[r2SCAN with HSE06 band edges] Sr2BiScO6 (P21/c), Eu on Sr's site: emission FWHM at 300 K for hole capture in charge state 0 = 0.45 eV